Calculated properties

formula; space group; method; unit cell volume [Å³]; number of formula units Z; volume per atom [Å³]
Heusler HfPd2Sn; Fm-3m; BEEF-vdW; 291.8; 4; 18.24